Zn vacancy in ilmenite-type ZnTiO3 (space group R-3) was studied in r2SCAN with HSE06 band edges (remark: further charges may be stable), where its ZPL position for electron capture by a center of charge +2 equals 3.45 eV, its reorganization energy for electron capture by the q = +2 defect equals 1.51 eV, its PL band maximum ħω_max for radiative capture of a CBM electron in charge state +2 equals 1.95 eV and its spectral width of the emission at T = 300 K (e⁻ capture, initial q = +2) equals 0.86 eV.
A selenium vacancy defect in Hf2N2Se (space group #194) was studied in r2SCAN with HSE06 band edges (remark: further charges may be stable), where its zero-phonon line for hole capture in charge state +1 equals 1.08 eV, its relaxation energy for hole capture in charge state +1 equals 0.36 eV, its average phonon energy ⟨ħω⟩ for hole trapping at a defect of charge +1 equals 49 meV, its Huang–Rhys factor S (lower bound, hole capture, q = +1) equals 7.4, its classical activation energy for non-radiative capture of a hole by the defect with charge +1 equals 0.35 eV and its PL peak position for radiative hole capture by the +1 charge state equals 0.72 eV.
Within r2SCAN+rVV10 with HSE06 band edges, a sulfur vacancy defect in Ba3SnTeS4 (space group #63) (8g site at (0.23, 0.23, 0.25)) (remark: further charges may be stable) is found to have a ZPL position for electron capture by a center of charge +2 of 1.67 eV and a classical CC-diagram barrier to nonradiative electron trapping by a defect of charge +2 of 0.04 eV.
A fluorine substitutional on oxygen in aluminum molybdate (space group #60) (8d: 0.24, 0.18, 0.49) was studied in r2SCAN with HSE06 band edges (remark: further charges may be stable), where its zero-phonon line for hole capture in charge state 0 equals 3.67 eV, its relaxation energy for hole capture in charge state 0 equals 1.42 eV, its average phonon energy ⟨ħω⟩ for hole trapping at a defect of charge 0 equals 68 meV, its Huang–Rhys factor S (lower bound, hole capture, q = 0) equals 20.7, its classical activation energy for non-radiative capture of a hole by the defect with charge 0 equals 0.89 eV and its PL peak position for radiative hole capture by the 0 charge state equals 2.25 eV.
F on O's site in C9H5CrNO4 (space group P21/c) (site 4e at 0.45 0.62 0.05) was studied in r2SCAN+rVV10 with HSE06 band edges (remark: further charges may be stable), where its zero-phonon line for hole capture in charge state -1 equals 1.90 eV, its relaxation energy for hole capture in charge state -1 equals 0.46 eV, its average phonon energy ⟨ħω⟩ for hole trapping at a defect of charge -1 equals 129 meV, its PL peak position for radiative hole capture by the -1 charge state equals 1.44 eV and its emission bandwidth at 300 K for hole capture by a center of charge -1 equals 0.57 eV.
B on Sn's site in rutile SnO2 (space group P42/mnm) was studied in HSE06 hybrid DFT, where its ZPL position for electron capture by a center of charge 0 equals 1.40 eV, its reorganization energy for electron capture by the q = 0 defect equals 1.18 eV, its average phonon energy ⟨ħω⟩ for electron trapping at a defect of charge 0 equals 61 meV, its lower bound on the Huang–Rhys factor S for electron capture in charge state 0 equals 19.2 and its classical CC-diagram barrier to nonradiative electron trapping by a defect of charge 0 equals 0.01 eV.
A tellurium vacancy defect in ordered Mg0.2Cd0.8Te (space group #119) (direct coordinates 0 0.5 0.25, Wyckoff symbol 2c) was studied in r2SCAN+rVV10 with HSE06 band edges (remark: further charges may be stable), where its zero-phonon line for hole capture in charge state +1 equals 1.33 eV, its average phonon energy ⟨ħω⟩ for hole trapping at a defect of charge +1 equals 7 meV and its classical activation energy for non-radiative capture of a hole by the defect with charge +1 equals 0.00 eV.
Within r2SCAN with HSE06 band edges, a lithium substitutional on strontium in Sr2MgTeO6 (space group #12) is found to have a ZPL position for electron capture by a center of charge 0 of 3.51 eV, a reorganization energy for electron capture by the q = 0 defect of 1.16 eV, an average phonon energy ⟨ħω⟩ for electron trapping at a defect of charge 0 of 57 meV, a lower bound on the Huang–Rhys factor S for electron capture in charge state 0 of 20.3, a classical CC-diagram barrier to nonradiative electron trapping by a defect of charge 0 of 1.19 eV and a PL band maximum ħω_max for radiative capture of a CBM electron in charge state 0 of 2.35 eV.